## Tm<sub>6</sub>UO<sub>12</sub> (R-3)
DFT (r2SCAN) results
wavenumber of the most intense infrared band: 348 1/cm
infrared intensity I<sub>IR</sub> of the strongest IR-active phonon: 4877 km/mol
sum of IR intensities: 15756 km/mol
largest ω<sub>LO</sub> among the polar modes: 675 1/cm

## amorphous Sn41Al26In18Zn15 oxide
r2SCAN+rVV10 results
remark: a learned potential made the glass; this method failed its lab check; its conductivities tend to be low
κ<sub>AF</sub> at 100 K: 0.406 W/(m·K)
κ<sub>AF</sub> at 150 K: 0.553 W/(m·K)
κ<sub>AF</sub> at 200 K: 0.659 W/(m·K)
κ<sub>AF</sub> at 250 K: 0.735 W/(m·K)
κ<sub>AF</sub> at 400 K: 0.856 W/(m·K)
κ<sub>AF</sub> at 500 K: 0.893 W/(m·K)

## ordered Mg<sub>0.5</sub>Zn<sub>0.5</sub>Te (P-4m2), electron carriers
HSE06 with spin–orbit coupling results
Seebeck coefficient (1e+18 cm⁻³ doping, 300 K): -260 μV/K
Seebeck coefficient (1e+19 cm⁻³ doping, 300 K): -99 μV/K
Seebeck coefficient (1e+20 cm⁻³ doping, 300 K): -55 μV/K

## Cu<sub>6</sub>RhF<sub>12</sub> (R-3)
DFT (r2SCAN) results
slope of ln(magnetic moment) vs. ln(volume): -0.07
B: 72.3 GPa

## ordered Mg<sub>0.75</sub>Zn<sub>0.25</sub>O (Pmmm), point defect N<sub>O</sub>, site 2s at 0.5 0 0.24
r2SCAN with HSE06 band edges results
zero-phonon line for electron capture in charge state 0: 3.04 eV

## SrO<sub>2</sub> (strontium peroxide) (I4/mmm)
PET-OMat (a learned potential that was trained on PBE), at its own relaxed structure and not DFT's results
E<sub>f</sub>: -1.88 eV atom⁻¹
observed: formation enthalpy -633.4 kJ/mol (298 K)

## K (Cmcm)
DFT (r2SCAN) results
L* (CIELAB colour): 97
a* value: 0.00
color parameter b*: 3
C* (CIELAB color): 3

## Zr2TiSe3Te3 (P3m1)
rev-vdW-DF2 results
density of states within about 0.2 eV of the Fermi energy: 0.327 states/eV per atom

## YN (yttrium nitride) (P6<sub>3</sub>/mmc), at 600 K
DFT (r2SCAN) results
phonon thermal conductivity along the a axis: 15 W/(m·K)
κ<sub>lat</sub> (b axis): 15 W/(m·K)
lattice thermal conductivity κ<sub>l</sub> in the c direction: 31 W/(m·K)

## CaZrGeO<sub>5</sub> (P-1), hole carriers
HSE06 with spin–orbit coupling results
Seebeck coefficient (1e+18 cm⁻³ doping, 300 K): 755 μV/K
Seebeck coefficient (1e+19 cm⁻³ doping, 300 K): 557 μV/K
Seebeck coefficient (1e+20 cm⁻³ doping, 300 K): 359 μV/K
Seebeck coefficient (1e+21 cm⁻³ doping, 300 K): 162 μV/K

## Y<sub>3</sub>ZnGa<sub>3</sub>Ge<sub>2</sub> (P-62m)
DFT (r2SCAN) results
C11: 125 GPa
C12: 62.6 GPa
C13: 52.0 GPa
C33: 153 GPa
C44: 51.7 GPa

## Zr<sub>3</sub>CTe (Cmcm)
DFT (r2SCAN) results
unscreened free-carrier plasma energy ħω_p: 2.56 eV
lowest unscreened intraband plasma energy over electric-field directions: 2.00 eV
lowest plasmon energy ħω_pl: 18.08 eV
plasmonic FOM (−Re ε/Im ε) at 633 nm: 0.07
solar absorptivity of the opaque material: 45 %
luminous transmittance of a 10 nm thick film: 31 %